monoclinic SrSiN2 in P21/c, no. 14, lithium-on-strontium substitution (Li_Sr) | r2SCAN with HSE06 band edges (remark: further charges may be stable) | (0/-) CTL above the VBM: 0.50 eV | (0/-) CTL below the CBM: 3.58 eV
monoclinic ordered CuAlSe0.5S1.5 in C2, no. 5, selenium vacancy (V_Se) | HSE06 | (2+/0) CTL above the VBM: 0.65 eV | (2+/0) CTL below the CBM: 2.20 eV | (0/-) CTL above the VBM: 1.92 eV | (0/-) CTL below the CBM: 0.93 eV | (-/2-) CTL above the VBM: 2.56 eV | (-/2-) CTL below the CBM: 0.29 eV